- InSbS3 (space group C2/m), -0.5% biaxial strain in the (100) plane: r2SCAN+D3(BJ) total energy per atom referenced to zero strain 0.420 meV/atom, mean in-plane stress σ∥ (positive = tensile) -0.563 GPa
- amorphous Bi₀.₅₃Pb₀.₃₃Ta₀.₁₄O₁.₄₈: r2SCAN+rVV10 (remark: a learned potential made the glass) high-frequency dielectric constant 5.00, ε(0) 25.8
- SnAuAs (space group #160): DFT-r2SCAN frequency of the lowest Γ-point optical mode (negative values denote imaginary frequencies) 57.67 cm⁻¹
- MnBa₂O₄ (space group #62): r2SCAN+U average manganese spin moment with its induced spin polarisation included 3 μB
- Mg₂Ge₃O₈ (space group #12), Mg-on-Ge antisite defect (MgGe), site 2a at 0 0 0: r2SCAN with HSE06 band edges (remark: further charges may be stable) FWHM at 300 K of the luminescence from electron capture by a centre of charge -1 0.74 eV
- SnPd₃Sb (space group #8): DFT-r2SCAN DOS at the Fermi level 0.36 per eV per atom
- I-42d CdSnP2(100) on I-42d MgGeAs2(001), fit 3: r2SCAN+rVV10 (remark: not checked against measurements) valence band lineup (CdSnP₂ measured from MgGeAs₂) -0.11 eV, conduction band lineup (CdSnP₂ measured from MgGeAs₂) -0.49 eV
- V₂TaCeO₆ (space group #146): r2SCAN+U ab-plane effective electron mass 6.0 m_e, electron m* (∥ c) 4.0 m_e